Computed values

At the r2SCAN meta-GGA level, Sc5Rh2Ga5 (Immm) shows an interband ε_2 at 3 eV of 13 and an interband ε_2 at 5 eV of 9.8. According to r2SCAN meta-GGA, YPd6Zn (P4/mmm) has an interband ε_2 at 3 eV of 16 and an interband ε_2 at 5 eV of 7.0. According to r2SCAN meta-GGA, LaAgZnAl (F-43m) has an interband ε_2 at 3 eV of 12 and an interband ε_2 at 5 eV of 6.3. At the r2SCAN meta-GGA level, MgZrRuIr (F-43m) shows an interband ε_2 at 0.5 eV of 46, an interband ε_2 at 0.75 eV of 31, an interband ε_2 at 1 eV of 18, an interband ε_2 at 1.25 eV of 23, an interband ε_2 at 1.5 eV of 25 and an interband ε_2 at 2 eV of 14. According to r2SCAN meta-GGA, Ca3Au2Ge3 (Cmcm) has an interband ε_2 at 0.5 eV of 27, an interband ε_2 at 0.75 eV of 21, an interband ε_2 at 1 eV of 15, an interband ε_2 at 1.25 eV of 13, an interband ε_2 at 1.5 eV of 12 and an interband ε_2 at 2 eV of 15. At the r2SCAN meta-GGA level, Ba2AgAl4Si3 (P-4m2) shows an interband ε_2 at 0.5 eV of 64, an interband ε_2 at 0.75 eV of 34, an interband ε_2 at 1 eV of 28, an interband ε_2 at 1.25 eV of 23, an interband ε_2 at 1.5 eV of 25 and an interband ε_2 at 2 eV of 20. At the r2SCAN meta-GGA level, Sc2Zn15In2 (R-3m) shows an interband ε_2 at 0.5 eV of 61, an interband ε_2 at 0.75 eV of 51, an interband ε_2 at 1 eV of 48, an interband ε_2 at 1.25 eV of 41, an interband ε_2 at 1.5 eV of 38 and an interband ε_2 at 2 eV of 38. According to r2SCAN meta-GGA, ErPdIn (P-62m) has an interband ε_2 at 0.5 eV of 32, an interband ε_2 at 0.75 eV of 27, an interband ε_2 at 1 eV of 29, an interband ε_2 at 1.25 eV of 31, an interband ε_2 at 1.5 eV of 19 and an interband ε_2 at 2 eV of 14. According to r2SCAN meta-GGA, TiAlSi (Cmcm) has an interband ε_2 at 0.5 eV of 36, an interband ε_2 at 0.75 eV of 23, an interband ε_2 at 1 eV of 23, an interband ε_2 at 1.25 eV of 25, an interband ε_2 at 1.5 eV of 23 and an interband ε_2 at 2 eV of 21. According to r2SCAN meta-GGA, Ca4Ag3 (R-3m) has an interband ε_2 at 3 eV of 2.9 and an interband ε_2 at 5 eV of 2.4. At the r2SCAN meta-GGA level, MgRhCu2 (F-43m) shows an interband ε_2 at 0.5 eV of 41, an interband ε_2 at 0.75 eV of 31, an interband ε_2 at 1 eV of 30, an interband ε_2 at 1.25 eV of 28, an interband ε_2 at 1.5 eV of 25 and an interband ε_2 at 2 eV of 15. According to r2SCAN meta-GGA, Sr2NiIr3As4 (P-4m2) has an interband ε_2 at 3 eV of 7.6 and an interband ε_2 at 5 eV of 6.8. At the r2SCAN meta-GGA level, SrCaNi2As2 (P-3m1) shows an interband ε_2 at 0.5 eV of 2.7, an interband ε_2 at 0.75 eV of 29, an interband ε_2 at 1 eV of 10, an interband ε_2 at 1.25 eV of 12, an interband ε_2 at 1.5 eV of 11 and an interband ε_2 at 2 eV of 4.7. According to r2SCAN meta-GGA, BaIrZnGa2 (P4/mmm) has an interband ε_2 at 0.5 eV of 0.44, an interband ε_2 at 0.75 eV of 1.8, an interband ε_2 at 1 eV of 4.7, an interband ε_2 at 1.25 eV of 8.3, an interband ε_2 at 1.5 eV of 9.9 and an interband ε_2 at 2 eV of 12. At the r2SCAN meta-GGA level, Mg4Sn5 (I4/mmm) shows an interband ε_2 at 3 eV of 9.1 and an interband ε_2 at 5 eV of 1.8. At the r2SCAN meta-GGA level, CaCu5Al2 (Immm) shows an interband ε_2 at 0.5 eV of 108, an interband ε_2 at 0.75 eV of 65, an interband ε_2 at 1 eV of 40, an interband ε_2 at 1.25 eV of 26, an interband ε_2 at 1.5 eV of 18 and an interband ε_2 at 2 eV of 6.0.